According to r2SCAN+rVV10, C10H8Cl2CuN2 (P-1) has a minimum hydrogen–carbon bond distance d_min of 1.08 Å, a minimum nitrogen–carbon bond distance d_min of 1.33 Å, a minimum nitrogen–copper bond distance d_min of 2.02 Å and a minimum copper–chlorine bond distance d_min of 2.26 Å.

According to r2SCAN, hexagonal SnGa₃Mg₃ (P6₃/m) has a distance between nearest gallium atoms of 2.82 Å, a minimum magnesium–gallium bond distance d_min of 2.85 Å and a minimum magnesium–tin bond distance d_min of 3.06 Å.

According to r2SCAN, CaLa3Pt3 (R-3) has a minimum lanthanum–platinum bond distance d_min of 2.92 Å and a minimum calcium–platinum bond distance d_min of 2.95 Å.

According to r2SCAN, PdPt4Zn (P-1) has a minimum platinum–zinc bond distance d_min of 2.67 Å, a distance between nearest platinum atoms of 2.71 Å and a distance between nearest palladium atoms of 2.76 Å.

According to r2SCAN, V3Ru3Rh2 (Pmmm) has a minimum vanadium–ruthenium bond distance d_min of 2.58 Å, a distance between nearest ruthenium atoms of 2.63 Å and a minimum vanadium–rhodium bond distance d_min of 2.63 Å.

According to r2SCAN, Ca5Sn2 (Ibam) has a minimum calcium–tin bond distance d_min of 3.23 Å and a distance between nearest calcium atoms of 3.47 Å.

At the r2SCAN level, trigonal PuU₂Rb₃O₉ (P3̄m1) shows a minimum uranium–oxygen bond distance d_min of 2.09 Å, a minimum plutonium–oxygen bond distance d_min of 2.24 Å and a minimum rubidium–oxygen bond distance d_min of 3.06 Å.

At the r2SCAN+rVV10 level, C10H10ClFN2OS (P-1) shows a minimum hydrogen–nitrogen bond distance d_min of 1.03 Å, a minimum carbon–hydrogen bond distance d_min of 1.08 Å, a minimum carbon–oxygen bond distance d_min of 1.23 Å, a minimum carbon–nitrogen bond distance d_min of 1.34 Å, a minimum carbon–fluorine bond distance d_min of 1.35 Å and a distance between nearest carbon atoms of 1.38 Å.

According to r2SCAN, tetragonal AuMgSc₂ (P4/mmm) has a minimum scandium–gold bond distance d_min of 2.94 Å and a minimum scandium–magnesium bond distance d_min of 3.08 Å.

At the r2SCAN+rVV10 level, monoclinic C₈N₄S₃ (P2₁/c) shows a minimum carbon–nitrogen bond distance d_min of 1.16 Å, a distance between nearest carbon atoms of 1.36 Å, a minimum nitrogen–sulfur bond distance d_min of 1.63 Å and a minimum carbon–sulfur bond distance d_min of 1.73 Å.

At the r2SCAN level, orthorhombic Co₁₀HfSc (Pmmm) shows a distance between nearest cobalt atoms of 2.36 Å, a minimum scandium–cobalt bond distance d_min of 2.73 Å and a minimum hafnium–cobalt bond distance d_min of 2.74 Å.

According to r2SCAN, Ba3GaO5 (I4/mcm) has a minimum gallium–oxygen bond distance d_min of 1.85 Å and a minimum barium–oxygen bond distance d_min of 2.61 Å.

At the r2SCAN level, hexagonal Al₂Cu₄HfSr (P6̄m2) shows a minimum copper–aluminum bond distance d_min of 2.49 Å, a minimum hafnium–copper bond distance d_min of 2.55 Å and a minimum strontium–copper bond distance d_min of 3.14 Å.

According to r2SCAN, tetragonal BeSrAsF (P4/nmm) has a minimum beryllium–arsenic bond distance d_min of 2.36 Å and a minimum strontium–fluorine bond distance d_min of 2.45 Å.

At the r2SCAN level, hexagonal YN (yttrium nitride) (P6₃/mmc) shows a minimum yttrium–nitrogen bond distance d_min of 2.32 Å.

At the r2SCAN level, Y2ScPt2In3 (Amm2) shows a minimum scandium–platinum bond distance d_min of 2.81 Å, a minimum platinum–indium bond distance d_min of 2.93 Å and a minimum yttrium–platinum bond distance d_min of 2.93 Å.

According to r2SCAN+rVV10, monoclinic Rb₂CsSbBr₆ (P2₁/c) has a minimum antimony–bromine bond distance d_min of 2.81 Å, a minimum rubidium–bromine bond distance d_min of 3.36 Å and a minimum cesium–bromine bond distance d_min of 3.47 Å.

According to r2SCAN+rVV10, Y4PBr6 (Pbam) has a minimum yttrium–phosphorus bond distance d_min of 2.65 Å and a minimum yttrium–bromine bond distance d_min of 2.87 Å.

At the r2SCAN level, tetragonal PtNi₄La₂Ge₃ (P4̄m2) shows a minimum nickel–germanium bond distance d_min of 2.38 Å, a minimum nickel–platinum bond distance d_min of 2.49 Å and a minimum lanthanum–nickel bond distance d_min of 3.15 Å.

According to r2SCAN, monoclinic Bi₂Li₆O₇ (P2₁/c) has a minimum lithium–oxygen bond distance d_min of 1.95 Å and a minimum bismuth–oxygen bond distance d_min of 2.15 Å.

According to r2SCAN, orthorhombic Zn₂Ir₃Hf (Cmmm) has a minimum iridium–zinc bond distance d_min of 2.62 Å and a minimum hafnium–iridium bond distance d_min of 2.67 Å.

According to r2SCAN, Pd4Cu3Ga2 (P-3m1) has a minimum copper–gallium bond distance d_min of 2.49 Å, a minimum palladium–gallium bond distance d_min of 2.56 Å and a minimum palladium–copper bond distance d_min of 2.57 Å.

According to r2SCAN, cubic Ga₆InSr₁₂ (Im3̄) has a distance between nearest gallium atoms of 2.49 Å, a minimum strontium–gallium bond distance d_min of 3.23 Å and a minimum strontium–indium bond distance d_min of 3.92 Å.

According to r2SCAN, orthorhombic TiAlCsO₄ (Imm2) has a minimum aluminum–oxygen bond distance d_min of 1.70 Å, a minimum titanium–oxygen bond distance d_min of 1.79 Å and a minimum cesium–oxygen bond distance d_min of 3.19 Å.